Simulation summary

Task: estimate the DFT (r2SCAN) result for V₂PtGa (space group P4/mmm).
Answer: compression modulus 166 GPa